DFT results

Q: What does GGA-PBEsol give for the tungsten rhenium sulfide WReS₆ (#123)?
A: The unit-cell volume (Z = 1) is 196.9 Å³.

Task: estimate the SevenNet-0+D3(BJ) (machine-learned potential) result for θ-Al2O3 (C2/m).
Answer: unit-cell volume 189.1 Å³ and number of atoms in the cell 20

Q: What does BEEF-vdW give for Nb2Ni2In (P4/mbm)?
A: The volume of the conventional unit cell is 159.0 Å³ and the number of atoms in the cell is 10.

Q: What does MACE-MPA-0 (machine-learned potential) give for intermetallic VRu₃ (#221)?
A: The volume of the conventional unit cell is 55.18 Å³ and the number of formula units Z is 1.

Q: What does GGA-PBE give for vacancy-ordered double perovskite Cs2PtBr6 (Fm-3m)?
A: The unit-cell volume (36 atoms) is 1351 Å³ and the volume per atom is 37.52 Å³.

Task: estimate the GGA-PBEsol result for intermetallic TbMn₄Au (#216) (remark: not the ground state).
Answer: unit cell volume (Z = 4) 337.9 Å³

Task: estimate the HSE06 result for Al₃GaAs₂PSb (#6).
Answer: cell volume V 190.6 Å³ and number of formula units Z 1

Q: What does HSE12s give for SrRu2Ga5 (Immm)?
A: The cell volume V (Z = 2) is 297.6 Å³.

Q: What does PBE+U give for the copper zinc chromium oxide Cu₂ZnCrO₄ (#20)?
A: The unit cell volume is 445.8 Å³ and the number of formula units Z is 4.

Q: What does PET-OMat-S (machine-learned potential) give for In₆Te₂SeS₁₂ (#87)?
A: The unit-cell volume is 1162 Å³ and the number of atoms in the cell is 42.

Task: estimate the r²SCAN+SOC result for AgCuHgSnS4 (I-4).
Answer: volume of the unit cell 365.6 Å³ and number of formula units Z 2

Q: What does r²SCAN+rVV10 give for Ir₃Pt₃TlRb₂B₇N₇Te₁₂ (#143)?
A: The volume of the conventional unit cell (35 atoms) is 799.8 Å³.